Calculated properties

[r2SCAN+rVV10] Ti₄Pt₄Pb₃Si (space group Pmm2) (remark: doubtful: it includes the strain energy of another functional's geometry): ΔEf = -0.7 eV per atom
[DFT-r2SCAN] Hf₃Pd₁₂Ga (space group P4/mmm): ΔEf = -0.8 eV per atom
[r2SCAN+rVV10] Cu₂CaSnSSe₃ (space group Cm): ΔEf = -0.8 eV per atom
[r2SCAN+U+rVV10] KTl₃Mn₂Cl₉ (space group P3̄m1): ΔEf = -1.4 eV per atom
[DFT-r2SCAN] Zr3Fe8Co (space group R3m): ΔEf = -0.1 eV per atom
[r2SCAN+rVV10] TiP₂Se₆ (space group R3): ΔEf = -0.5 eV per atom
[r2SCAN+rVV10] Ti₃MoC₃ (space group Cmcm): ΔEf = -0.8 eV per atom
[DFT (LDA)] V₂NbB₄ (space group Immm) (remark: doubtful: it includes the strain energy of another functional's geometry): ΔEf = -0.9 eV per atom